| Formula | Method | Remark | Result |
|---|---|---|---|
| I4/mmm Pt2Si(100) on R-3 CaSnF6(01-12) | r2SCAN+rVV10 with HSE06 band edges | this method failed a lab check: a barrier's change between two metals on one substrate | Schottky barrier Φn 1.84 eV; Schottky barrier Φp 6.13 eV |
| ScAs/ZnO(10-10) metal-semiconductor junction | r2SCAN with HSE06 band edges | this method failed its lab check | Schottky barrier Φn -0.39 eV; Schottky barrier Φp 2.89 eV |
| Ag(111)/Sn-terminated CaSnO3(010) interface | r2SCAN+rVV10 with HSE06 band edges | - | Schottky barrier Φn 1.33 eV |
| Fm-3m Ni(100) on Pnma ScAlO3(100) | r2SCAN+rVV10 with HSE06 band edges | this method failed a lab check: a barrier's change between two metals on one substrate | Schottky barrier Φn 2.40 eV; Schottky barrier Φp 4.14 eV |
| Co2Si(100) [Pnma] deposited on CaGe2O5(10-1) [P-1] | r2SCAN+rVV10 with HSE06 band edges | this method failed a lab check: a barrier's change between two metals on one substrate | Schottky barrier Φn 1.83 eV; Schottky barrier Φp 2.84 eV |
| Mo(110)/ZnF2(100) interface | r2SCAN+rVV10 with HSE06 band edges | the interface didn't stay intact | Schottky barrier Φn 1.47 eV |
| TiRu(110) [Pm-3m] deposited on Bi4Si3O12(110) [I-43d] | r2SCAN+rVV10 with HSE06 band edges | this method failed a lab check: a barrier's change between two metals on one substrate | Schottky barrier Φn 2.00 eV; Schottky barrier Φp 2.83 eV |
| Si0.9La0.1O1.42N0.35/4H-SiC | r2SCAN with hybrid band edges | a learned potential made the glass; this method failed a lab check: barrier for electrons | electron tunneling barrier 2.343 eV |
| Pt(111) [Fm-3m] deposited on MgTe(11-20) [P63mc] | r2SCAN+rVV10 with HSE06 band edges | this method failed a lab check: a barrier's change between two metals on one substrate | Schottky barrier Φn 1.35 eV; Schottky barrier Φp 1.77 eV |
| TaB2(10-12) [P6/mmm] deposited on ZnP2(001) [P43212] | r2SCAN+rVV10 with HSE06 band edges | this method failed a lab check: a barrier's change between two metals on one substrate | Schottky barrier Φn 0.76 eV; Schottky barrier Φp 1.37 eV |
| VRh/CdTe(110) metal-semiconductor junction | r2SCAN with HSE06 band edges | this method failed its lab check | Schottky barrier Φn 0.26 eV; Schottky barrier Φp 0.98 eV |
| Cu(100) [Fm-3m] deposited on Ba2ZnO3(001) [C2/c] | r2SCAN+rVV10 with HSE06 band edges | this method failed a lab check: a barrier's change between two metals on one substrate | Schottky barrier Φn 1.63 eV; Schottky barrier Φp 2.84 eV |
| Pm-3n Nb3Au(100) on P21/c Bi2O3(010) | r2SCAN+rVV10 with HSE06 band edges | this method failed a lab check: a barrier's change between two metals on one substrate | Schottky barrier Φn 0.850 eV; Schottky barrier Φp 2.21 eV |
| HfRh/Ge(001) metal-semiconductor junction | r2SCAN with HSE06 band edges | this method failed its lab check | Schottky barrier Φn 0.45 eV; Schottky barrier Φp 0.20 eV |
| InBi(001) [P4/nmm] deposited on Si2CN4(100) [Aea2] | r2SCAN+rVV10 with HSE06 band edges | this method failed a lab check: a barrier's change between two metals on one substrate | Schottky barrier Φn 3.05 eV; Schottky barrier Φp 2.72 eV |
| Yb3Si5/O-terminated diamond(111) metal-semiconductor junction | r2SCAN with HSE06 band edges | this method failed its lab check | Schottky barrier Φn 2.46 eV; Schottky barrier Φp 2.84 eV |